Calculated properties

r2SCAN+rVV10 shifted to the HSE06 gap predicts that RbNbOBr2Cl2 (C2) has a refractive index at 589 nm (along b) of 1.97, a refractive index at 589 nm (at 31° from a) of 2.10 and a refractive index at 589 nm (at 50° from c) of 2.25. r2SCAN+rVV10 gives Ag2SnTe2S (Cmc2_1) a bulk over shear modulus of 3.84, a longitudinal sound speed of 3.27 km/s, a transverse sound speed of 1.44 km/s, a mean sound speed of 1.63 km/s, a Debye temperature of 156 K and a minimum lattice thermal conductivity of 0.36 W/(m K). HSE06 hybrid DFT predicts that Sr4FeRuO8 (Cmmm) has a theoretical band gap of 2.05 eV. r2SCAN+rVV10 predicts that TlInP2Se6 (P-1) has a bulk modulus of 22 GPa. r2SCAN meta-GGA gives Y5Rh2Bi (I4/mcm) a theoretical band gap of 0.00 eV. r2SCAN+U shifted to the HSE06 gap predicts that BiNiRhO6 (P4_2nm) has a theoretical onset above band gap of 0.07 eV, an onset of direct absorption at 10 per μm of 1.33 eV, a direct absorption at 589 nm of 31 per μm and an efficiency of an ideal solar cell 0.5 μm thick by direct absorption of 30.6 %. r2SCAN+rVV10 gives single-layer ZrSe2/PtTe a unrelaxed work of separation of 0.304 J/m², a spacing of 3.38 Å, a work function of the contact of 4.78 eV and a change of vacuum level on adding the sheet of 0.422 eV. r2SCAN+rVV10 predicts that TlMnZrTe3 (Cmcm) has a volume of 28.9 Å³ per atom.